Computed values

GaRhY in Pnma was studied in DFT-r2SCAN, where its shear modulus equals 29.1 GPa, its Young's modulus equals 80.8 GPa, its Poisson ratio equals 0.39, its density equals 7.69 g/cm³, its hydrostatic bulk modulus equals 117 GPa and its universal anisotropy index equals 1.8.
AuBi3 in P21/m was studied in r2SCAN+rVV10, where its shear modulus equals 13.7 GPa, its Young's modulus equals 37.7 GPa, its Poisson ratio equals 0.38, its density equals 12 g/cm³, its hydrostatic bulk modulus equals 51.0 GPa and its universal anisotropy index equals 1.9.
BaNb10O19Si in P63 was studied in DFT-r2SCAN, where its shear modulus equals 106 GPa, its Young's modulus equals 266 GPa, its Poisson ratio equals 0.25, its density equals 6.11 g/cm³, its hydrostatic bulk modulus equals 180 GPa and its universal anisotropy index equals 0.13.
Ag3LaO12Ti4 in Im-3 was studied in DFT-r2SCAN, where its shear modulus equals 90.2 GPa, its Young's modulus equals 237 GPa, its Poisson ratio equals 0.31, its density equals 6.28 g/cm³, its hydrostatic bulk modulus equals 209 GPa and its universal anisotropy index equals 0.13.
Within r2SCAN+rVV10, C14H14CdN2O5S2 in C2/c is found to have a shear modulus of 7.2 GPa, a Young's modulus of 19.3 GPa, a Poisson ratio of 0.33, a density of 1.96 g/cm³, a hydrostatic bulk modulus of 17.7 GPa and a universal anisotropy index of 3.7.
B2Cr2Fe5Si in P4/mbm was studied in DFT-r2SCAN, where its shear modulus equals 147 GPa, its Young's modulus equals 350 GPa, its Poisson ratio equals 0.19, its density equals 7.24 g/cm³, its hydrostatic bulk modulus equals 184 GPa and its universal anisotropy index equals 0.45.
Within r2SCAN+U, O3VY in C2/c is found to have a shear modulus of 70.2 GPa, a Young's modulus of 187 GPa, a Poisson ratio of 0.33, a density of 5.46 g/cm³, a hydrostatic bulk modulus of 180 GPa and a universal anisotropy index of 0.36.
C10H8ClMnN3O2 in P-1 was studied in r2SCAN+rVV10, where its shear modulus equals 4.8 GPa, its Young's modulus equals 12.6 GPa, its Poisson ratio equals 0.32, its density equals 1.81 g/cm³, its hydrostatic bulk modulus equals 11.0 GPa and its universal anisotropy index equals 4.4.
Mg4Si4Sr3 in Immm was studied in DFT-r2SCAN, where its shear modulus equals 43.0 GPa, its Young's modulus equals 101 GPa, its Poisson ratio equals 0.17, its density equals 3.00 g/cm³, its hydrostatic bulk modulus equals 50.8 GPa and its universal anisotropy index equals 0.14.
CdO6Sb2 in P-31m was studied in DFT-r2SCAN, where its shear modulus equals 54.3 GPa, its Young's modulus equals 143 GPa, its Poisson ratio equals 0.31, its density equals 6.49 g/cm³, its hydrostatic bulk modulus equals 115 GPa and its universal anisotropy index equals 0.86.
Ge3NiPr2 in P6/mmm was studied in DFT-r2SCAN, where its shear modulus equals 64 GPa and its Young's modulus equals 156 GPa.
Within DFT-r2SCAN, Bi2O5Ti in Cmc21 is found to have a shear modulus of 38.9 GPa, a Young's modulus of 87.9 GPa, a Poisson ratio of 0.13, a density of 7.31 g/cm³, a hydrostatic bulk modulus of 38.7 GPa and a universal anisotropy index of 0.59.